At the DFT-LDA level, HfSSe (No. 156) shows a cell volume (9 atoms) of 197.3 Å³.
At the DFT (PBEsol) level, In<sub>3</sub>Ga<sub>4</sub>AlN<sub>8</sub> (No. 6) shows a cell volume of 203.5 Å³ and a number of formula units Z of 1.
At the r2SCAN meta-GGA level, TaB<sub>3</sub> (No. 166) shows a cell volume (hexagonal axes) of 235.4 Å³, a number of atoms in the cell of 24 and a volume per atom of 9.810 Å³.
At the r2SCAN meta-GGA level, SrCaCu2As2 (P-3m1) shows a cell volume of 126.2 Å³ and a number of atoms in the cell of 6.
At the r2SCAN+rVV10 level, Tl3BaV5O15 (P-1) shows a cell volume (48 atoms) of 788.6 Å³.
At the SevenNet-l3i5 (machine-learned potential) level, HfZrTaTiO8 (P2) shows a cell volume (12 atoms) of 164.1 Å³ and a volume per atom of 13.68 Å³.
At the DFT (PBEsol) level, AuTlO<sub>2</sub> (No. 166) shows a cell volume (hexagonal axes, 12 atoms) of 169.9 Å³.
At the r2SCAN+rVV10 level, Zn<sub>2</sub>P<sub>2</sub>Se<sub>6</sub> (No. 12) shows a cell volume of 459.4 Å³ and a number of formula units Z of 2.
According to r2SCAN meta-GGA, InAg<sub>6</sub>Al (No. 123) has a cell volume of 140.0 Å³ and a number of atoms in the cell of 8.
At the PET-OMAD-S (machine-learned potential) level, Ga<sub>2</sub>Al<sub>2</sub>BSb<sub>5</sub> (No. 160) shows a cell volume (hexagonal axes, 30 atoms) of 795.1 Å³.
At the r2SCAN meta-GGA level, WPd<sub>6</sub>Cu (No. 123) shows a cell volume of 116.0 Å³ and a number of atoms in the cell of 8.
At the optB88-vdW level, cubic perovskite CaZrO<sub>3</sub> shows a cell volume of 70.00 Å³ and a number of formula units Z of 1.
At the r2SCAN meta-GGA level, SrMg3Zn2 (C2/m) shows a cell volume (Z = 4) of 579.6 Å³ and a volume per atom of 24.15 Å³.
According to r2SCAN meta-GGA, PtNi<sub>7</sub> (No. 225) has a cell volume of 360.6 Å³ and a number of formula units Z of 4.
At the r2SCAN meta-GGA level, BaGaF<sub>6</sub> (No. 166) shows a cell volume (hexagonal axes) of 338.6 Å³, a number of formula units Z of 3 and a volume per atom of 14.11 Å³.
At the PET-OMAD-S (machine-learned potential) level, Ga<sub>4</sub>P<sub>3</sub>Bi (No. 160) shows a cell volume (hexagonal axes) of 540.3 Å³, a number of atoms in the cell of 24 and a volume per atom of 22.51 Å³.
At the DFT (PBEsol) level, Mg<sub>2</sub>HfSnO<sub>6</sub> (No. 87) shows a cell volume of 239.1 Å³, a number of formula units Z of 2 and a volume per atom of 11.95 Å³.
At the rev-vdW-DF2 level, BaO (P4/nmm) (remark: doubtful: two programs disagree under rev-vdW-DF2) shows a cell volume (Z = 2) of 80.20 Å³.
At the r2SCAN meta-GGA level, Cu2FeSn3S8 (R-3m) shows a cell volume (hexagonal axes) of 839.6 Å³ and a number of atoms in the cell of 42.
At the r2SCAN meta-GGA level, K2PtTe2 (Immm) shows a cell volume of 326.1 Å³ and a number of atoms in the cell of 10.
At the r2SCAN meta-GGA level, TiNb<sub>2</sub>N (No. 129) shows a cell volume (8 atoms) of 112.6 Å³.
According to PBE+D3(BJ), In<sub>9</sub>Ga<sub>3</sub>Se<sub>6</sub>Te<sub>5</sub>S (No. 157) has a cell volume of 734.7 Å³, a number of formula units Z of 1 and a volume per atom of 30.61 Å³.
According to PET-OMat-S (machine-learned potential), CsRb<sub>3</sub>H<sub>4</sub>Se<sub>4</sub> (No. 1) has a cell volume of 384.8 Å³, a number of formula units Z of 1 and a volume per atom of 32.07 Å³.
At the r2SCAN meta-GGA level, Al<sub>5</sub>O<sub>3</sub>N<sub>3</sub> (No. 157) shows a cell volume of 125.9 Å³ and a number of atoms in the cell of 11.